vdW-DF gives Ba3ScO in Pm-3m a unit cell volume of 178.8 Å³, a number of formula units Z of 1 and a volume per atom of 35.76 Å³.

HSE06+D3(BJ) predicts that rhombohedral Sc2GeTe4 in R-3m has a unit cell volume (hexagonal axes, Z = 3) of 594.3 Å³.

HISS gives rhombohedral GaZn2Sr in R-3m a unit cell volume (hexagonal axes) of 281.0 Å³, a number of atoms in the cell of 12 and a volume per atom of 23.41 Å³.

PBEsol gives orthorhombic Hf5W3Si6Ge2 in Pmm2 a unit cell volume of 263.7 Å³ and a number of atoms in the cell of 16.

PBEsol gives monoclinic Mg3S2Se in Cc a unit cell volume of 568.2 Å³ and a number of formula units Z of 4.

MACE-MPA-0 (machine-learned potential) gives monoclinic GaCdS2Cl in P2/m a unit cell volume (5 atoms) of 121.6 Å³.

r²SCAN+rVV10 gives trigonal Mo3SSe3Te2 in P3m1 a unit cell volume (9 atoms) of 195.8 Å³ and a volume per atom of 21.76 Å³.

HSE06 predicts that hexagonal Ni5Mn in P-6m2 has a unit cell volume (Z = 1) of 72.52 Å³.

HSE06 gives trigonal Ta2Zn4O9 in P-3c1 a unit cell volume of 329.7 Å³ and a number of atoms in the cell of 30.

r2SCAN gives cubic Tl2AcSr in Fm-3m a unit cell volume of 550.2 Å³ and a number of formula units Z of 4.

r2SCAN predicts that orthorhombic Cu2SiSe3 in Imm2 has a unit cell volume of 248.6 Å³ and a number of atoms in the cell of 12.

PBEsol predicts that cubic TiSi2 in Fm-3m has a unit cell volume of 203.1 Å³, a number of atoms in the cell of 12 and a volume per atom of 16.93 Å³.

HSE06 gives rhombohedral Y3ONS2 in R3m a unit cell volume (hexagonal axes) of 396.3 Å³, a number of atoms in the cell of 21 and a volume per atom of 18.87 Å³.

r²SCAN+D3(BJ) predicts that monoclinic C7H3F2Bi in P21/m has a unit cell volume of 347.1 Å³ and a number of formula units Z of 2.

rigid-ion Morse (force field) predicts that monoclinic CaGeO3 in C2/c has a unit cell volume (40 atoms) of 543.4 Å³.

PET-OMAD-S (machine-learned potential) predicts that CsCl-type AlRu has a unit cell volume of 26.31 Å³, a number of formula units Z of 1 and a volume per atom of 13.15 Å³.

rev-vdW-DF2 gives Li3As in Fm-3m a unit cell volume of 230.6 Å³, a number of atoms in the cell of 16 and a volume per atom of 14.41 Å³.

SG4 gives monoclinic GaWSe4 in C2/m a unit cell volume of 500.3 Å³ and a number of formula units Z of 4.

r2SCAN predicts that orthorhombic PbGe3C in Imm2 has a unit cell volume of 392.6 Å³, a number of formula units Z of 4 and a volume per atom of 19.63 Å³.

PBEsol gives HfNiSi4 in C2/m a unit cell volume (12 atoms) of 182.6 Å³.

PBE gives orthorhombic Nb2BiAgO6 in Pmm2 (remark: doubtful: it relaxed to a cell whose proportions differ from the given one's by over 8%) a unit cell volume of 137.1 Å³, a number of formula units Z of 1 and a volume per atom of 13.71 Å³.

LDA gives cubic TiCaO3 in Pm-3m a unit cell volume (5 atoms) of 55.33 Å³.

LDA predicts that tetragonal CdMgS2 in I-42d has a unit cell volume (16 atoms) of 364.8 Å³.

PET-OMAD-S+D3(BJ) (machine-learned potential) gives GaAlAs2 in P3m1 a unit cell volume of 177.0 Å³, a number of formula units Z of 2 and a volume per atom of 22.12 Å³.